{"compound": "TaP(001) deposited on Pt(111)", "method": "r2SCAN+rVV10", "shortest distance across [Å]": 2.57, "contact potential [eV]": -1.33}
{"compound": "melt-quenched amorphous Ta₂O₅", "system": "substitutional carbon on the oxygen site (CO), mean value for the sites sampled", "method": "HSE06", "remark": "this method missed its lab check; a learned potential made the glass", "vertical level above valence band (charge +1 to +2) [eV]": 1.98, "vertical level below conduction band (charge +1 to +2) [eV]": 2.91, "vertical level above valence band (charge +1 to 0) [eV]": 4.48, "vertical level below conduction band (charge +1 to 0) [eV]": 0.40, "vertical level above valence band (charge 0 to +1) [eV]": 2.11, "vertical level below conduction band (charge 0 to +1) [eV]": 2.77}
{"compound": "C₂H₆BaN₄O₅", "space_group": "No. 14", "method": "HSE06", "calculated band gap [eV]": 5.90}
{"compound": "SnZnAg₂", "space_group": "No. 123", "system": "119Sn Mössbauer spectrum", "method": "r²SCAN", "isomer shift against CaSnO3 or SnO2 (Sn) [mm/s]": 2.61, "quadrupole splitting (Sn) [mm/s]": -0.65, "field gradient Vzz (Sn) [×10²¹ V/m²]": 7.79, "field gradient's asymmetry (Sn)": 0.00}